First-principles data

Q: What does DFT-r2SCAN give for monoclinic Ca3Ce2PaN6 (C2/m)?
A: The E_form is -1.62 eV/atom.

Q: What does r2SCAN+rVV10 give for TlInPo2 (I4/mcm)?
A: The E_form is -0.33 eV/atom.

Q: What does DFT-r2SCAN give for trigonal K14Ba2O9 (P-3)?
A: The K 3p orbital occupancy per atom is 6.0, the occupied K 3p band center relative to the valence band maximum is -13.44 eV, the Ba 5p orbital occupancy per atom is 5.9, the occupied Ba 5p band center relative to the valence band maximum is -10.72 eV, the O 2p orbital occupancy per atom is 5.4 and the occupied O 2p band center relative to the valence band maximum is -0.48 eV.

Q: What does DFT-HSE06 give for a Sn substitutional on Bi in rhombohedral Rb2KAu3Bi2 (R-3m) (1 in every 8 substituted) (remark: doubtful)?
A: The substitution energy E_sub is 0.77 eV.

Task: estimate the r2SCAN + spin-orbit coupling result for ScCrF6 (Fm-3m).
Answer: chromium orbital moment m_orb for S ∥ c -0.028 Bohr magnetons and μ_orb of Cr (spins ∥ a) -0.028 Bohr magnetons

Task: estimate the DFT-r2SCAN result for Ba2SrCaC4O12 (Pm).
Answer: softest optical mode frequency at q = 0 (negative if unstable) 62.55 cm^-1, ε_∞ (isotropic average) 2.686 and polarization-averaged long-wavelength refractive index 1.639

Q: What does revM11 give for cubic ordered VCoSi0.25Ge0.75 (P-43m) (at p = 8 GPa)?
A: The calculated E_g^dir is 6.460 eV.

Q: What does DFT-r2SCAN give for monoclinic Na3Mn2US6 (C2/m)?
A: The μ_0M_s is 0.047 T.

Task: estimate the r2SCAN+U result for monoclinic Na3VSiO4(BO3) (P21/m).
Answer: B-site V_zz 2.53 ×10²¹ V/m², quadrupole asymmetry parameter for boron 0.48, magnitude of the B quadrupole coupling constant 2.49 MHz and maximum boron nuclear quadrupole resonance (NQR) frequency 1.29 MHz

Task: estimate the HSE06+D3 result for C3H3BrN2O3 (P21/m) (at 4 GPa).
Answer: average volume per atom 10.0 Å³ per atom

Task: estimate the r2SCAN + spin-orbit coupling result for tetragonal Mn2CoZnN (P4/mmm).
Answer: cobalt orbital moment m_orb for S ∥ c 0.074 Bohr magnetons, zinc orbital moment m_orb for S ∥ c -0.002 Bohr magnetons and nitrogen orbital moment m_orb for S ∥ c -0.003 Bohr magnetons

Q: What does DFT-r2SCAN give for HoAuGe (P63mc)?
A: The ρλ along the worst axis is 271 ×10⁻¹⁶ Ω m².

Task: estimate the r2SCAN+rVV10 result for LiBaP (P63/mmc).
Answer: energy spacing of the two uppermost valence bands 0.00 eV

Task: estimate the HSE06 + spin-orbit coupling result for holes in La2W2O9 (P-1).
Answer: maximum power factor per unit relaxation time (PF/τ) at 300 K 6.6 ×10¹⁰ W/(m K² s), maximum power factor per unit relaxation time (PF/τ) at 600 K 8.1 ×10¹⁰ W/(m K² s) and maximum power factor per unit relaxation time (PF/τ) at 900 K 8.4 ×10¹⁰ W/(m K² s)

Task: estimate the DFT-r2SCAN result for Nb4InGaB2 (P-6m2).
Answer: real part of the dielectric constant at a wavelength of 633 nm 8.1 and imaginary dielectric function ε_2(633 nm) 16

Q: What does DFT-r2SCAN give for tetragonal Mg4Ag5Al (P4/mmm) (remark: metallic, and in good metals electrons carry most of the heat)?
A: The K/μ is 2.39, the speed of sound (longitudinal) is 4.38 km/s, the shear wave velocity is 2.27 km/s, the mean sound speed is 2.54 km/s, the T_D is 291 K and the minimum lattice thermal conductivity is 0.73 W m-1 K-1.

Q: What does DFT-r2SCAN give for monoclinic Sc3Am(BO3)4 (C2)?
A: The E_form is -3.21 eV/atom.

Q: What does DFT-r2SCAN give for cubic Gd2Ir2O7 (Fd-3m)?
A: The reflectivity for light of wavelength 450 nm is 20 %, the reflectivity for light of wavelength 550 nm is 16 %, the reflectivity for light of wavelength 633 nm is 12 % and the reflectivity for light of wavelength 650 nm is 11 %.

Q: What does DFT-r2SCAN give for rhombohedral Ag6MoF12 (R-3)?
A: The Ag 4d orbital occupancy per atom is 9.8, the band center ε_4d − E_F of occupied Ag states is -1.49 eV, the Mo 4d orbital occupancy per atom is 3.2, the band center ε_4d − E_F of occupied Mo states is -5.95 eV, the F 2p orbital occupancy per atom is 5.6 and the band center ε_2p − E_F of occupied F states is -4.85 eV.

Task: estimate the DFT-r2SCAN result for orthorhombic Cu8Bi (Pmma).
Answer: average volume per atom 13.5 Å³ per atom

Q: What does DFT-HSE06 give for monoclinic Li6HgSi3Te2S8 (C2)?
A: The calculated E_gap is 3.15 eV.

Q: What does DFT-r2SCAN give for hexagonal Mg14MnZn (P-6m2)?
A: The Mn-site V_zz is -0.43 ×10²¹ V/m², the quadrupole asymmetry parameter for manganese is 0.00, the magnitude of the Mn quadrupole coupling constant is 3.47 MHz and the maximum manganese nuclear quadrupole resonance (NQR) frequency is 1.04 MHz.

Q: What does the study of a defect (r2SCAN, against HSE06's band edges) give for H in an interstitial position in tetragonal HgInAlTe4 (I-4)?
A: The defect formation energy at mid-gap under the most favorable growth conditions is 1.52 eV.

Q: What does r2SCAN+rVV10 give for the delafossite PtCoO2(01-12)/sulvanite-type Cu3TaTe4(100) interface, coincidence cell 2?
A: The shortest nearest-neighbour distance across the interface is 2.54 angstrom and the dipole-induced potential shift at the interface is 0.417 eV.